Computed values

## Bi4InSr (Cmcm, No. 63)
r²SCAN+rVV10 results
volume: 33.0 Å³ per atom

## Pt2RhY5 (Pbam, No. 55)
r²SCAN results
imaginary part of the interband dielectric function at 3 eV: 8.9
imaginary part of the interband dielectric function at 5 eV: 7.6